First-principles data

formula, symmetry, theory, result
Al1 Pd6 Sn1, Amm2, PET-OMat-S (machine-learned potential), unit-cell volume (Z = 6) 753.0 Å³; volume per atom 15.69 Å³
Ga1 N2 Sb1, P-3m1, DFT-PBEsol, conventional cell volume 158.8 Å³; number of formula units Z 3
Ba1 Cu2 Mg2, I4/mmm, PET-MAD-S 1.6 (machine-learned potential), unit cell volume (10 atoms) 234.5 Å³
MgCdSeS, P3m1, r2SCAN+rVV10, volume of the conventional unit cell (4 atoms) 101.7 Å³
Ba1 O6 Sr1 Zr2, Pmm2, MACE-MPA-0+D3(BJ) (machine-learned potential), cell volume V 148.8 Å³; number of atoms in the cell 10
Bi1 Hf2 Na1 O6, P4mm, DFT-PBE, cell volume (10 atoms) 142.6 Å³
Al2 As1 Sb1, P3m1, DFT (LDA), unit cell volume (4 atoms) 101.1 Å³; volume per atom 25.27 Å³
HfS3 (hafnium trisulphide), P21/m, PET-OMAD-S+D3(BJ) (machine-learned potential), cell volume 150.3 Å³; number of atoms in the cell 8
skutterudite-type NiSb3, -, DFT-PBE, volume of the unit cell 806.7 Å³; number of formula units Z 8
Cd1 Pt1, P4/mmm, DFT-r2SCAN, conventional cell volume 34.02 Å³; number of formula units Z 1; volume per atom 17.01 Å³
Cd4 S1 Se3, P-43m, revPBE+D3(BJ), volume of the unit cell (8 atoms) 219.8 Å³
WTaAl2, P4/mmm, DFT (LDA), unit cell volume (Z = 1) 61.76 Å³